Simulation summary

F₆Li₂Ti (space group P4₂/mnm); DFT (PBE); unit cell volume 201.8 Å³; number of atoms in the cell 18
Sr2TmBiO6 (space group P21/c); r2SCANh; volume of the conventional unit cell 288.2 Å³; number of atoms in the cell 20; volume per atom 14.41 Å³
BiCd₂ (space group P6̄m2); MACE-MPA-0 (machine-learned potential); unit cell volume 83.17 Å³; number of atoms in the cell 3; volume per atom 27.72 Å³
AuPt₅ (space group P4/mmm); SevenNet-0 (machine-learned potential); unit-cell volume (6 atoms) 96.16 Å³
CoMn (space group P6̄m2); PET-OMat-S (machine-learned potential); unit-cell volume 20.75 Å³; number of atoms in the cell 2
Fe3Co4Ge (space group Im-3m); DFT (r2SCAN); unit cell volume (Z = 2) 185.1 Å³; volume per atom 11.57 Å³
CrN₆Nb₄Ta (space group P3m1); DFT (PBEsol); cell volume 122.9 Å³; number of formula units Z 1; volume per atom 10.24 Å³
CaCl2 (space group P-3m1); DFT-LDA; unit-cell volume (Z = 1) 76.38 Å³; volume per atom 25.46 Å³
In₅Pd₂Sr (space group Immm); DFT (r2SCAN); volume of the conventional unit cell (Z = 2) 377.9 Å³
Ac2Ag3Al5 (space group P4mm); DFT (PBEsol); volume of the unit cell 218.1 Å³; number of formula units Z 1; volume per atom 21.81 Å³
C₆H₄ClAs₃ (space group P1̄); r2SCAN+D3(BJ); unit cell volume (28 atoms) 413.1 Å³
LiGaF4 (space group Cmmm); DFT (r2SCAN); volume of the unit cell 124.8 Å³; number of atoms in the cell 12
Li₃Mg (space group P6₃/mmc); r2SCAN+SOC; unit cell volume (Z = 2) 164.3 Å³
NaS (space group R3m); DFT (r2SCAN); unit cell volume (hexagonal axes) 267.4 Å³; number of atoms in the cell 12
Bi (space group Im3̄m); PET-MAD-S 1.6 (machine-learned potential); volume of the unit cell (2 atoms) 61.98 Å³; volume per atom 30.99 Å³
I₃Sc (space group R3̄); rVV10; volume of the unit cell (hexagonal axes) 908.5 Å³; number of atoms in the cell 24
Hf3AuGa3 (space group C2/m); DFT (r2SCAN); volume of the conventional unit cell 509.8 Å³; number of atoms in the cell 28
C₄H₂₀N₄O₆P₂Zn (space group P2₁/c); r2SCAN+rVV10; unit-cell volume (Z = 2) 589.0 Å³
SrLiSb (space group P-6m2); DFT (PBEsol); unit-cell volume (3 atoms) 83.45 Å³
Ni3Sn-type CdMg₃; r2SCAN0; cell volume 171.3 Å³; number of formula units Z 2; volume per atom 21.41 Å³
BrILa (space group P2₁/m); rev-vdW-DF2; unit cell volume (6 atoms) 221.6 Å³
ordered Sn₀.₅Si₀.₅O₂ (space group Cc); DFT (PBE); cell volume 516.3 Å³; number of atoms in the cell 24
As₄Ga₄PSb (space group Cm); PBEsol+D3; volume of the unit cell 476.2 Å³; number of formula units Z 2
Bi₂Li₂MgZn (space group P4̄m2); LC-ωPBE; volume of the unit cell (6 atoms) 139.6 Å³
ordered Ti₀.₅Zr₀.₅O₂ (space group Cmmm); DFT-LDA; cell volume V (12 atoms) 134.4 Å³
AlGaInSb₃ (space group Imm2); DFT (PBEsol); cell volume (12 atoms) 369.1 Å³
AlAs₃Ga₃Sb (space group P3m1); DFT (PBEsol); volume of the conventional unit cell 194.5 Å³; number of atoms in the cell 8; volume per atom 24.32 Å³
HgNiPt₄ (space group P4/mmm); DFT (PBEsol); cell volume V (6 atoms) 89.77 Å³
NbW3 (space group P4/mmm); DFT (r2SCAN); unit cell volume 65.28 Å³; number of atoms in the cell 4
Ca2(AsO4)Cl (space group Pbcm); DFT (r2SCAN); unit cell volume (Z = 4) 493.8 Å³
MgRb₂S₄Zn₂ (space group C2/m); DFT-LDA; volume of the conventional unit cell 394.3 Å³; number of atoms in the cell 18; volume per atom 21.91 Å³
CoFeGe₂ (space group R3m); DFT (r2SCAN); cell volume (hexagonal axes) 957.0 Å³; number of formula units Z 15